First-principles data

| Crystal | Symmetry | Case | Method | Remark | Result |
|---|---|---|---|---|---|
| Dy3Mg8 | R-3m | - | Meep, on r2SCAN+rVV10 | - | wire-grid extinction ratio at 365 nm 24.4 dB; wire-grid transmittance at 365 nm 68 % |
| Rb<sub>2</sub>Ge<sub>2</sub>S<sub>5</sub> | C2/c, monoclinic | for T = 300 K | r2SCAN+rVV10 | - | lattice thermal conductivity within one 100 nm grain (a) 0.40 W/(m K); lattice thermal conductivity within one 100 nm grain (b) 0.34 W/(m K); lattice thermal conductivity within one 100 nm grain (c) 0.37 W/(m K) |
| AlO<sub>2</sub>H(100) with an InGaAs<sub>2</sub>(112) [zincblende (110)] overlayer | - | - | r2SCAN+rVV10 with HSE06 band edges | - | valence offset (film less substrate) 3.57 eV; conduction offset (film less substrate) -3.72 eV |
| ilmenite-type lithium metaniobate | - | substitutional nitrogen on the oxygen site (NO), growth conditions giving the lowest defect formation energy | r2SCAN with HSE06 band edges | further charges may be stable | formation energy with Fermi level in mid gap 2.37 eV |
| Cu<sub>2</sub>ZnSiSe<sub>2</sub>S<sub>2</sub> | C2, monoclinic | substitutional cobalt on the zinc site (CoZn), growth conditions giving the lowest defect formation energy | r2SCAN with HSE06 band edges | further charges may be stable | formation energy with Fermi level at valence band top (charge +3) 1.22 eV; formation energy with Fermi level at valence band top (charge +1) 0.68 eV; formation energy with Fermi level at valence band top (charge 0) 0.41 eV; formation energy with Fermi level at valence band top (charge -1) 1.93 eV; formation energy with Fermi level at valence band top (charge -2) 4.56 eV |
| thallium silver neptunium sulfide TlAg<sub>2</sub>Np<sub>3</sub>S<sub>8</sub> | R3m, rhombohedral | - | r2SCAN+rVV10 | - | volume 24.8 Å³/atom |
| scandium magnesium telluride Sc<sub>6</sub>MgTe<sub>2</sub> | P-62m, hexagonal | - | r2SCAN | - | interband ε2 (0.5 eV) 49; interband ε2 (0.75 eV) 29; interband ε2 (1 eV) 27; interband ε2 (1.25 eV) 22; interband ε2 (1.5 eV) 22; interband ε2 (2 eV) 12 |
| Mg<sub>2</sub>GaPN<sub>4</sub> | Pmn2<sub>1</sub>, orthorhombic | nitrogen antisite on the gallium site (NGa) | r2SCAN with HSE06 band edges | - | zero phonon line (hole capture at charge -1) 2.13 eV; relaxation energy (hole capture at charge -1) 1.03 eV; mean phonon energy (hole capture at charge -1) 59 meV; classical barrier to nonradiative capture (hole capture at charge -1) 0.30 eV; emission peak if radiative (hole capture at charge -1) 1.11 eV; emission width at 300 K (hole capture at charge -1) 0.64 eV |
| Ba-Zn-Al compound Ba<sub>2</sub>ZnAl | Imm2, orthorhombic | - | MACE-MPA-0 (machine-learned potential) | - | energy of formation -0.13 eV/atom |
| lanthanum scandium oxide | R-3c, rhombohedral | - | r2SCAN | - | field gradient Vzz (La) 17.8 ×10²¹ V/m²; field gradient's asymmetry (La) 0.00; quadrupole coupling size (La) 88.4 MHz; highest NQR line (La) 18.9 MHz; field gradient Vzz (Sc) 1.50 ×10²¹ V/m²; field gradient's asymmetry (Sc) 0.00 |
| AlP(110) with a BaSe(100) overlayer | - | - | r2SCAN+rVV10 with HSE06 band edges | - | valence offset (film less substrate) 0.12 eV; conduction offset (film less substrate) 0.52 eV |
| scandium manganese phosphide ScMnP | Pnma, orthorhombic | - | r2SCAN | - | volume 15.3 Å³/atom |
| lanthanum cobalt nickel hydride LaCoNiH<sub>6</sub> | P-6m2, hexagonal | - | r2SCAN | - | net moment 0.14 μB/atom |
| ZnAlBS<sub>4</sub> | I-4, tetragonal | - | r2SCAN | - | powder d 6.67 pm/V; largest d with pump and harmonic polarised alike 9.11 pm/V; Miller ratio 0.093 pm/V |
| ZrTiTe4 | P2/m | - | HSE06+D3(BJ) | - | lowest optical phonon at the zone centre (negative if imaginary) 61.96 cm⁻¹ |
| Co4Rh | I4/m | -1% biaxial strain in the (001) plane | r2SCAN | - | lowest optical phonon at the zone centre (negative if imaginary) 175.4 cm⁻¹ |